According to r²SCAN+rVV10, the (010) surface of C5H10N7NaO2 (space group P-1) (ending in H over O) has an outward shift δz of outer H atoms with respect to mid-slab of -0.27 angstrom.
At the DFT-r2SCAN level, Sr2MnO3Cl (001) (space group P4/nmm) (top layer Cl, then Sr) shows an outward shift δz of outer Cl atoms with respect to mid-slab of 0.04 angstrom.
According to DFT-r2SCAN, a (0001)-oriented surface of tin triphosphide (SnP3) (space group R-3m) (top layer Sn, then 3 P) has an outward shift δz of outer Sn atoms with respect to mid-slab of -0.06 angstrom.
At the DFT-r2SCAN level, wurtzite-derived Mg2SbN3 (010) (space group Cmc2_1) (top layer Mg2SbN3, then Mg2SbN3) shows an outward shift δz of outer Sb atoms with respect to mid-slab of -0.23 angstrom, an outward shift δz of outer N atoms with respect to mid-slab of -0.06 angstrom and an outward shift δz of outer Mg atoms with respect to mid-slab of -0.22 angstrom.
At the r²SCAN+rVV10 level, the (001) surface of Ta3Te2 (space group I4/mmm) (ending in Te over Ta) shows an outward shift δz of outer Te atoms with respect to mid-slab of 0.01 angstrom.
At the DFT-r2SCAN level, KTeOF3 (20-1) (space group P2_1) (top layer a half layer of F, then K, Te, a half layer of F and O2F2) shows an outward shift δz of outer F atoms with respect to mid-slab of 0.09 angstrom.
According to r²SCAN+rVV10, Ba2SrSb2 (100) (space group P2_1/c) (top layer Ba, then Sb) has an outward shift δz of outer Ba atoms with respect to mid-slab of -0.04 angstrom.
At the r²SCAN+rVV10 level, Ba3Al2As4 (011) (space group Pnma) (top layer Ba, then As) shows an outward shift δz of outer Ba atoms with respect to mid-slab of -0.15 angstrom.